Computed values

[r2SCAN+U] rhodonite (CaMn₄Si₅O₁₅), (11̄1)-oriented surface, top layer O, then Mn (out of MnSiO₂), O (out of MnO), Mn (out of MnO), SiO₂ (out of MnSiO₂), O and O, from the bulk band edges: CBM depth below vacuum = 2.12 eV
[r2SCAN meta-GGA] Co4Ni16OsPt19 (I-4): bulk modulus B0 = 226 GPa
[HSE06 hybrid DFT] AgC₂S₂O₆F₆ (P1̄, #2): calculated smallest direct band-gap energy Eg,dir = 2.23 eV
[r2SCAN meta-GGA] MnFeAlSi (Pmmm, #47): modulus of elasticity in shear = 91.2 GPa, Young's modulus E = 226 GPa, Poisson's ratio (μ) = 0.24, ρ = 5.58 g/cm3, B = 145 GPa, universal anisotropy index (5G_V/GR + KV/KR − 6) = 0.80
[r2SCAN meta-GGA] La₃Cu₄Ge₂ (C2/m, #12): average volume of lanthanum atoms by Bader partitioning = 22.5 Å^3, average volume of copper atoms by Bader partitioning = 19.1 Å^3, average volume of germanium atoms by Bader partitioning = 25.5 Å^3
[r2SCAN meta-GGA] Tm₂Au₂In (P4/mbm, #127): intensity reflection coefficient at 450 nm = 45 %, intensity reflection coefficient at 550 nm = 55 %, intensity reflection coefficient at 633 nm = 69 %, intensity reflection coefficient at 650 nm = 69 %
[r2SCAN meta-GGA] YNiRu₂B (P4/mmm, #123): Y 4d PDOS at EF (states/eV/Y atom) = 0.11, Ni 3d PDOS at EF (states/eV/Ni atom) = 0.72, Ru 4d PDOS at EF (states/eV/Ru atom) = 1.11, B 2p PDOS at EF (states/eV/B atom) = 0.055
[r2SCAN meta-GGA] Na₅Sn₂ (R3̄m, #166): volume per atom = 26.9 Å³/atom
[r2SCAN meta-GGA] Ti2NbCu (P4/mmm): modulus of the niobium nuclear quadrupole coupling e²Qq/h = 46.8 MHz, highest zero-field quadrupole resonance frequency of the Nb nuclei = 7.79 MHz, Cu-site Vzz = -2.48 ×10²¹ V/m², EFG asymmetry parameter η at the Cu site = 0.00, modulus of the copper nuclear quadrupole coupling e²Qq/h = 13.2 MHz, highest zero-field quadrupole resonance frequency of the Cu nuclei = 6.61 MHz
[HSEsol] Zr₂Ir₆B (Fm3̄m, #225): calculated energy band gap = 0.00 eV
[r2SCAN+SOC] Mn₅Co (Cmmm, #65): orbital moment μL of Co for spins parallel to the a axis = 0.053 μB, orbital moment μL of Co for spins parallel to the c axis = 0.053 μB
[r2SCAN meta-GGA] VPd₂Pt₄ (C2/m, #12): V-site Vzz = 0.95 ×10²¹ V/m², EFG asymmetry parameter η at the V site = 0.46, modulus of the vanadium nuclear quadrupole coupling e²Qq/h = 1.20 MHz, highest zero-field quadrupole resonance frequency of the V nuclei = 0.251 MHz, Pd-site Vzz = 3.63 ×10²¹ V/m², EFG asymmetry parameter η at the Pd site = 0.75
[SevenNet-l3i5 (machine-learned potential)] Si₃C (R3m, #160): volume per atom = 14.8 Å³/atom
[r2SCAN+rVV10] MgZrSe₃ (P2₁/m, #11): bulk-to-shear modulus ratio = 1.86, longitudinal wave velocity = 4.16 km s⁻¹, transverse acoustic velocity = 2.33 km s⁻¹, mean sound velocity vm = 2.59 km s⁻¹, Debye temperature = 268 K, minimum lattice contribution to the thermal conductivity = 0.59 W/(m·K)
[r2SCAN meta-GGA] Y₃Ag₂Al₇ (R3̄m, #166): vibrational free energy at 50 K = 37 meV/atom, vibrational free energy at 100 K = 34 meV/atom, vibrational free energy at 200 K = 18 meV/atom, vibrational free energy at 298 K = -8 meV/atom, vibrational free energy at 600 K = -130 meV/atom, vibrational free energy at 1000 K = -350 meV/atom
[HSE06 hybrid DFT] KTlO2 (R-3m), Ga substituting for Tl, 1 in 13 (remark: doubtful: it includes the strain energy of another functional's geometry): substitution energy = -2.54 eV